r2SCAN predicts that Li8BaAg4 (I4/mmm, No. 139) has a plasma frequency of 4.11 eV, a rms Fermi velocity of 5.97 ×10⁵ m/s, a resistivity times mean free path of 18.4 ×10⁻¹⁶ Ω m², a lowest plasma frequency of 3.90 eV, a highest plasma frequency of 4.50 eV and a resistivity times mean free path along best axis of 15.0 ×10⁻¹⁶ Ω m².